At the r2SCAN level, Cu2In2SiS6 (Cc) shows an isochoric specific heat at 298 K of 0.424 J/(g K).